First-principles data

DD-RSH-CAM gives Li$_{\mathrm{Mg}}$ in ordered Mg$_{0.25}$Hg$_{0.25}$Zn$_{0.5}$S (I-42m, no. 121) a (+/-) CTL above the VBM of 1.03 eV and a (+/-) CTL below the CBM of 2.26 eV.
r²SCAN+rVV10 with HSE06 band edges predicts that Sb$_{\mathrm{i}}$ in chalcostibite-type CuSbSe$_{2}$ (growth conditions most conducive to defect formation) (remark: further charges may be stable) has an energy of formation for net charge +3 with the electron chemical potential at the VBM of 0.33 eV and an energy of formation for net charge +1 with the electron chemical potential at the VBM of 1.30 eV.
r²SCAN with HSE06 band edges gives K on Ba's site in BaBiSbO6 (P-31c) (remark: further charges may be stable) a zero-phonon line for electron capture in charge state 0 of 2.29 eV, a relaxation energy E$_{rel}$ (electron capture, initial charge 0) of 1.05 eV, a mean energy of the phonons coupled to electron capture by a center of charge 0 of 49 meV, a S (Huang–Rhys, lower bound) for e⁻ capture at q = 0 of 21.5, a classical NMP barrier (e⁻ capture, initial charge state 0) of 0.36 eV and a vertical emission energy for radiative electron capture by the 0 state of 1.23 eV.
r²SCAN gives rhombohedral Cr$_{2}$Se$_{3}$ (remark: may be too low, without LO-TO splitting) a highest phonon frequency ω$_{max}$ of 287 cm⁻¹.
r²SCAN predicts that BaBr2·2H2O (C2/c) has a Fröhlich α (electrons) of 3.38, an electron-polaron binding energy E$_{b}$ of 80 meV, an electron polaron effective mass of 0.73 m0, a hole polaron coupling constant (Froehlich alpha) of 8.42 and a mean polar LO phonon energy of 23 meV.
r²SCAN predicts that Cu13Au2 (P-1) has a mean atomic volume of 12.3 Å^3/atom.
r²SCAN predicts that BiRh$_{3}$Ca$_{2}$ (R-3m, no. 166) has a reflectivity at 450 nm of 48 %, a reflectivity at 550 nm of 58 %, a reflectivity at 633 nm of 66 % and a reflectivity at 650 nm of 67 %.
PET-OMAD-S (machine-learned potential) gives Se$_{\mathrm{S}}$ (next to 4 Bi) in Bi$_{2}$CuCsS$_{4}$ (P2$_{1}$/m, no. 11) (1 of 16 replaced) an energy of substitution of 0.06 eV.
r²SCAN predicts that ZnRh$_{9}$Mo$_{2}$ (P4/mmm, no. 123) has a worst-axis ρ$_{0λ}$ of 15.9 ×10⁻¹⁶ Ω m².
r²SCAN+rVV10 predicts that TaNiSe5 (Cmcm) has a real part of the relative permittivity at 633 nm of 2.0 and an imaginary relative permittivity (2nk) at 633 nm of 16.
PET-OMat-S+D3(BJ) (machine-learned potential) gives Cs$_{2}$Te (Pnma, no. 62) a formation energy of -1.04 eV per atom. Experiment gives Cs2Te (Pnma) a formation enthalpy of -361.42 kJ/mol (solution calorimetry).
r²SCAN+U predicts that TaMo2O8 (Cm) has a valence-band separation E$_{v1}$ − E$_{v2}$ within the VBM spin channel of 1.68 eV.
r²SCAN gives ZnNb$_{2}$Hf (P4/mmm, no. 123) an unsigned quadrupole coupling constant (QCC) of Nb of 10.8 MHz, a maximum niobium nuclear quadrupole resonance (NQR) frequency of 1.78 MHz, an EFG V$_{zz}$ (Zn) of -0.80 ×10²¹ V/m², an EFG asymmetry (Zn) of 0.00, an unsigned quadrupole coupling constant (QCC) of Zn of 2.35 MHz and a maximum zinc nuclear quadrupole resonance (NQR) frequency of 0.706 MHz.
r²SCAN predicts that Pt$_{2}$MgNa$_{2}$O$_{6}$ (C2/m, no. 12) has an effective mass of holes at 8° to the a-axis of 1.2 m0, an effective hole mass parallel to b of 2.5 m0 and a m* of holes at 8° from the normal to (001) of 6.6 m0.
r²SCAN gives InSn3 (I4/mmm) a Sn 5p orbital occupancy per atom of 2.3 and a mean energy of the filled tin 5p states measured from the Fermi level of -3.24 eV.
r²SCAN gives ordered Sr$_{0.5}$Ca$_{1.5}$AlSi$_{3}$ (P-3m1, no. 164) a logarithmic moment ω$_{log}$ of the Eliashberg spectral function at the r2SCAN level of 16.8 meV, a λ$_{L}$ (clean limit, r2SCAN) of 69 nm, a clean-limit coherence length (r2SCAN) of 151 nm, a r2SCAN superconducting gap anisotropy on the Fermi surface of 44 % and a λ⟨ω²⟩ (r2SCAN) of 330 meV².